Computed values

Q: What does DFT (r2SCAN) give for Au5Al2Sn2 (P-1)?
A: The DOS at the Fermi level (SOC included) is 0.35 per eV per atom.

Q: What does r2SCAN+rVV10, from the optical spectrum give for CaY3Te3I2 (P3m1, trigonal)?
A: The plasma frequency ω_p of the free electrons is 2.32 eV.

Task: estimate the DFT-PBEsol result for In4AlGaP4Sb2 (P1, triclinic).
Answer: lowest zone-centre optic mode frequency (negative when imaginary) 44.20 cm-1

Q: What does r2SCAN+rVV10 give for BaAsF (Cmcm, orthorhombic) (temperature: 300 K)?
A: The Λ_median of heat-carrying phonons is 16 nm, the median v_g of heat-carrying phonons is 1.8 km s⁻¹ and the thermal-conductivity-weighted median phonon lifetime is 9.3 ps.

Task: estimate the mBEEF result for BaSrZrPdO6 (F-43m, cubic) (remark: doubtful).
Answer: conduction-band effective mass 0.38 m₀

Task: estimate the r2SCAN with HSE06 band edges result for the interface between ScSi and Si (111), with segregated Pd (remark: this method failed its lab check).
Answer: n-type SBH 0.50 eV and p-type SBH 0.62 eV

Task: estimate the hybrid DFT (HSE06) result for RbHgCl3 (rubidium mercury chloride) (C2/m, monoclinic).
Answer: calculated direct band gap 4.05 eV, calculated band gap including spin-orbit coupling 4.03 eV and calculated minimum direct band gap with spin-orbit coupling 4.03 eV

Q: What does hybrid DFT (HSE06) give for Y2CuAgC (P4/mmm)?
A: The density of states N(E) averaged over approximately E_F ± 0.2 eV is 0.589 states/eV per atom, the Hill-averaged shear modulus G_H is 39.76 GPa, the VRH-averaged elastic modulus E is 104.2 GPa, the single-crystal elastic constant C11 is 185.4 GPa, the single-crystal elastic constant C12 is 41.46 GPa and the single-crystal elastic constant C13 is 47.15 GPa.

Task: estimate the DFT (r2SCAN) result for intermetallic SrMgPt (P-62m, hexagonal).
Answer: incompressibility 58 GPa

Q: What does HSE06 with spin–orbit coupling give for n-type conduction in BaSrTi2N4 (barium strontium titanium nitride) (P4mm, tetragonal)?
A: The 300 K Seebeck coefficient when doped to 1e+18 carriers per cubic centimeter is -465 uV/K, the 300 K Seebeck coefficient when doped to 1e+19 carriers per cubic centimeter is -267 uV/K and the 300 K Seebeck coefficient when doped to 1e+20 carriers per cubic centimeter is -81 uV/K.

Q: What does DFT (r2SCAN) give for Rb2MgI3Cl (Immm, orthorhombic)?
A: The mean atomic volume is 38.9 Å3/atom.

Task: estimate the MACE-MPA-0 (machine-learned potential) result for Hf3TiP4 (P3m1) (remark: without LO-TO splitting).
Answer: highest Γ-point phonon frequency 351 cm-1